Simulation summary

AlGe [Pbca] by r2SCAN meta-GGA => shear elastic modulus 50 GPa, Young's modulus 121 GPa